Calculated properties

r²SCAN predicts that tetragonal V3TiC4 in No. 139 has a total magnetic moment per formula unit of 0.00 μB.
HSE predicts that hexagonal HfAgAc3S7 in No. 173 has a net magnetic moment of 0.00 μB per formula unit.
r²SCAN predicts that tetragonal InHg2AgS4 in No. 121 has a magnetic moment per formula unit of 0.00 μB.
r2SCAN+U predicts that monoclinic V3TaBi4O16 in No. 5 has a net moment per formula unit of 0.00 μB.
r2SCAN+U predicts that orthorhombic Fe2PbKO3F3 in No. 26 has a net moment of 0.00 μB/formula unit.
r2SCAN+rVV10 gives Bi2Sn2Te5 in P-3m1 a total magnetic moment per formula unit of 0.00 μB.
r²SCAN gives tetragonal Ir5FeSc2B2 in No. 127 a total magnetic moment per formula unit of 4.57 μB.
r2SCAN+D4 predicts that monoclinic LiScC2N4 in No. 10 has a total magnetic moment of 0.00 μB/formula unit.
r²SCAN gives ZnSc8Hf6N15 in C2/m a total spin moment of 0.00 μB/formula unit.
r²SCAN predicts that WFe15P64 in P1 has a net magnetic moment of 0.00 μB per formula unit.
r2SCAN+D4 predicts that orthorhombic HfLiON in No. 59 has a net moment per formula unit of 0.00 μB.
r²SCAN predicts that tetragonal AgLaOS in No. 129 has a magnetic moment of 0.00 μB/formula unit.
r2SCAN+rVV10 predicts that BaYbAsBr in R3m has a total spin moment of 0.05 μB/formula unit.
r²SCAN gives FeCo3Pd in P21/m (remark: another spin order may be lower) a net magnetic moment of 8.82 μB/formula unit.
r²SCAN predicts that Nd2MgNiO6 in P21/c (remark: 4f moments left out) has a total magnetic moment of 0.00 μB per formula unit.
GGA-PBE predicts that trigonal VMoSSe3 in No. 156 (remark: another spin order may be lower) has a total spin moment of 0.75 μB/formula unit.
r²SCAN predicts that tetragonal Al8V4Sc in No. 139 has a total spin moment of 0.00 μB/formula unit.
r²SCAN gives orthorhombic CuNd2Ge3 in No. 69 (remark: 4f moments left out) a total magnetic moment of 0.00 μB per formula unit.
r²SCAN gives Si2N2Te in Cmc21 a magnetic moment of 0.00 μB per formula unit.
optB86b-vdW predicts that orthorhombic PdK2Se2 in No. 71 has a total magnetic moment per formula unit of 0.00 μB.
rev-vdW-DF2 predicts that HfGeTe4 in Cmc21 has a total spin moment of 0.00 μB/formula unit.
HSE gives monoclinic CsBrF4 in No. 12 a magnetic moment of 0.00 μB/formula unit.
r²SCAN gives trigonal Zn3Hf in No. 164 a net magnetic moment of 0.00 μB per formula unit.
r²SCAN gives NaZr2TaC2O2 in R-3m a magnetic moment of 0.00 μB/formula unit.